compound; space group; case; functional; E_f [eV per atom]
ZnTiN2; Pmc21; -; DFT (r2SCAN); -1.06
Ni2Cu7; Immm; -; DFT (r2SCAN); 0.02
MoAgZn2; P4/mmm; -; DFT (r2SCAN); 0.04
monoclinic Co1 Ir5; C2/m; -; DFT (r2SCAN); 0.02
Cd5Te4S; R3m; -; DFT (r2SCAN); -0.59
monoclinic Cr1 Si4 Ti1; P2; -; DFT (r2SCAN); -0.34
rhombohedral Cs1 F6 N1; R-3m; -; DFT (r2SCAN); -0.82
Ti6O2N; Pnnm; -; DFT (r2SCAN); -1.80
hexagonal Ge1 Ni3 Ti2; P6₃/mmc; -; DFT (r2SCAN); -0.52
SnGeO3; Cmcm; -; TM; -1.51
orthorhombic Hf3 Ni4 Si4; Immm; -; DFT (r2SCAN); -0.87
orthorhombic K1 Sn3 Te4; Cmmm; -; DFT (PBEsol); -0.38
NiW0.375Mo0.625O4; P2/c; random alloy; r2SCAN+U; -1.82
orthorhombic Au5 Ba6 Pt1; Cmmm; -; DFT (r2SCAN); -0.77
tetragonal ordered Zr₀.₂₅Ti₀.₇₅Pd₃; P4/mmm; -; DFT (r2SCAN); -0.69
tetragonal ZnSnSb₂ (zinc tin antimonide); I-42d; -; vdW-DF-C09; 0.07